Calculated properties

Task: estimate the r2SCAN+rVV10 result for a tetragonal Fe2B (001)/rhombohedral RhF3 (01-12) junction (remark: this method failed a lab check: work of separation).
Answer: work of separation 2.45 J/m²

Task: estimate the r2SCAN+rVV10 result for P4/mmm TiAlN2(001) [rock salt (100)] on F-43m InSb(100) (remark: this method failed a lab check: work of separation).
Answer: work of separation 1.16 J/m²

Q: What does r2SCAN+rVV10 give for a hexagonal WC (10-11)/hexagonal Mg (0001) junction?
A: The work of separation is 2.53 J/m², the shortest distance across is 2.39 Å and the contact potential is 0.315 eV.

Q: What does r2SCAN+rVV10 give for a rhombohedral AlF3 (01-12)/tetragonal HfO2 (100) junction?
A: The work of separation is 0.59 J/m², the shortest distance across is 2.18 Å and the interface dipole is -0.64 eV.

Task: estimate the r2SCAN+rVV10 result for Fm-3m HfO2(110) on I41/a CaMoO4(001).
Answer: work of separation 0.74 J/m², shortest distance across 2.18 Å and interface dipole 0.00 eV

Q: What does r2SCAN+rVV10 give for a rhombohedral Ga2O3 (0001)/trigonal CaMg2As2 (0001) junction?
A: The work of separation is 1.86 J/m², the shortest distance across is 2.00 Å and the interface dipole is 0.25 eV.

Q: What does r2SCAN+rVV10 give for I-42d MgSiAs2(101) on F-43m InAs(100)?
A: The work of separation is 1.17 J/m², the shortest distance across is 2.45 Å and the interface dipole is 0.108 eV.

Q: What does r2SCAN+rVV10 give for a body-centered tetragonal In (001)/L12 Ni3Si (100) junction, lattice match 4?
A: The work of separation is 3.49 J/m², the shortest distance across is 2.63 Å and the contact potential is -0.941 eV.